{"formula": "xenon", "sg": "P63/mmc", "case": "under 1.5 GPa pressure", "xc": "sX-LDA", "lowest optical phonon at the zone centre (negative if imaginary) [cm⁻¹]": 34.64}
{"formula": "WNbSiC3", "sg": "P3m1", "xc": "DFT (r2SCAN)", "lowest optical phonon at the zone centre (negative if imaginary) [cm⁻¹]": 90.32}
{"formula": "ZrPt2S2Se4", "sg": "C2/m", "xc": "rVV10", "lowest optical phonon at the zone centre (negative if imaginary) [cm⁻¹]": -65.34}
{"formula": "elemental manganese", "sg": "R-3m", "case": "+2% biaxial (0001) strain at constant perpendicular cell length", "xc": "DFT-PBEsol", "lowest optical phonon at the zone centre (negative if imaginary) [cm⁻¹]": 116.7}
{"formula": "AlGa3N3As", "sg": "Pm", "xc": "SevenNet-0 (machine-learned potential)", "lowest optical phonon at the zone centre (negative if imaginary) [cm⁻¹]": 74.45}
{"formula": "ordered Sn0.5Si0.5O2", "sg": "Cmmm", "case": "under 5 GPa pressure", "xc": "DFT (r2SCAN)", "lowest optical phonon at the zone centre (negative if imaginary) [cm⁻¹]": 136.5, "mean lattice thermal conductivity at 300 K [W/(m K)]": 36.30, "mean lattice thermal conductivity at 300 K with a single isotope of each element [W/(m K)]": 37.98}
{"formula": "NbScAs", "sg": "P4/nmm", "xc": "DFT-PBEsol", "lowest optical phonon at the zone centre (negative if imaginary) [cm⁻¹]": 132.6}
{"formula": "ordered Y2Si0.5Ge0.5S", "sg": "I-4m2", "xc": "PET-OMat-S (machine-learned potential)", "lowest optical phonon at the zone centre (negative if imaginary) [cm⁻¹]": 97.15}
{"formula": "GaNaSi", "sg": "P63/mmc", "xc": "PET-MAD-S 1.6 (machine-learned potential)", "lowest optical phonon at the zone centre (negative if imaginary) [cm⁻¹]": 54.97}
{"formula": "R-phase bismuth iron oxide", "case": "-3% biaxial (0001) strain at constant perpendicular cell length", "xc": "DFT-PBEsol", "lowest optical phonon at the zone centre (negative if imaginary) [cm⁻¹]": 104.4}
{"formula": "Ga2CuAgO4", "sg": "P-6m2", "case": "under 4.5 GPa pressure", "xc": "DFT-PBEsol", "lowest optical phonon at the zone centre (negative if imaginary) [cm⁻¹]": 41.07}
{"formula": "HgZn2AgMg2", "sg": "C2/m", "xc": "WC", "lowest optical phonon at the zone centre (negative if imaginary) [cm⁻¹]": -25.55}
{"formula": "Ge2C3", "sg": "R3m", "xc": "DFT-PBEsol", "lowest optical phonon at the zone centre (negative if imaginary) [cm⁻¹]": 100.8}
{"formula": "CaNi2SiAs", "sg": "I4mm", "xc": "DFT-PBEsol", "lowest optical phonon at the zone centre (negative if imaginary) [cm⁻¹]": 104.1, "resistivity from phonons at 300 K (in the basal plane) [μΩ cm]": 30.53, "resistivity from phonons at 300 K (along c) [μΩ cm]": 18.63, "electron-phonon coupling constant λ": 0.399, "electrons' mean free path at 300 K [nm]": 5.262}
{"formula": "strontium dioxide", "sg": "Cmcm", "xc": "DFT-PBEsol", "lowest optical phonon at the zone centre (negative if imaginary) [cm⁻¹]": 105.2}
{"formula": "ZrAlGa2", "sg": "P4/mmm", "case": "on the lattice of ZrZnGa2", "xc": "SevenNet-l3i5 (machine-learned potential)", "lowest optical phonon at the zone centre (negative if imaginary) [cm⁻¹]": 84.77}
{"formula": "MoNb2Ti", "sg": "F-43m", "xc": "PET-OMat-S (machine-learned potential)", "lowest optical phonon at the zone centre (negative if imaginary) [cm⁻¹]": 134.4}
{"formula": "ZrSSe", "sg": "P21/m", "case": "biaxially strained by -1.5% in the (100) plane", "xc": "optPBE-vdW", "lowest optical phonon at the zone centre (negative if imaginary) [cm⁻¹]": 65.89}
{"formula": "SnPbSSe", "sg": "R-3m", "case": "biaxially strained by -2% in the (0001) plane", "xc": "PET-MAD-S 1.6 (machine-learned potential)", "lowest optical phonon at the zone centre (negative if imaginary) [cm⁻¹]": 10.23}
{"formula": "Ga2Se2Te", "sg": "R-3m", "case": "biaxially strained by -0.5% in the (0001) plane", "xc": "DFT (LDA)", "lowest optical phonon at the zone centre (negative if imaginary) [cm⁻¹]": -26.01}
{"formula": "Ca4Cu4TeSSe4", "sg": "P-1", "xc": "MACE-MPA-0 (machine-learned potential)", "lowest optical phonon at the zone centre (negative if imaginary) [cm⁻¹]": 32.80}
{"formula": "PtIr2Ti3", "sg": "P4/mmm", "xc": "DFT-PBEsol", "lowest optical phonon at the zone centre (negative if imaginary) [cm⁻¹]": 65.65}
{"formula": "Co2Ru3Mo", "sg": "P-6m2", "xc": "HISS", "remark": "doubtful", "lowest optical phonon at the zone centre (negative if imaginary) [cm⁻¹]": 57.88}
{"formula": "Cu2Ag3V", "sg": "P4/mmm", "xc": "DFT-PBEsol", "remark": "not the ground state; doubtful", "lowest optical phonon at the zone centre (negative if imaginary) [cm⁻¹]": 69.08}